Within r2SCAN+U+rVV10, CsCuMn2Cl8 (P-3) is found to have a quadrupole coupling size (Cu) of 2.33 MHz, a highest NQR line (Cu) of 1.16 MHz, a field gradient Vzz (Mn) of -1.31 ×10²¹ V/m², a field gradient's asymmetry (Mn) of 0.00, a quadrupole coupling size (Mn) of 10.4 MHz and a highest NQR line (Mn) of 3.13 MHz.
rhombohedral KGeSb (R3m) (temperature: 300, bands: hse06, carriers: electrons, doping: 19) was studied in perturbation theory (r2SCAN), where its electronic permittivity, as AMSET was given it equals 10.0.